Calculated properties

formula & symmetry & method & bulk modulus [GPa] \\
\hline
monoclinic Zn$_7$Se$_2$S$_4$Te & Cm, monoclinic & PBEsol & 69 \\
cubic Ni$_3$CuN & Pm-3m, cubic & r2SCAN & 219 \\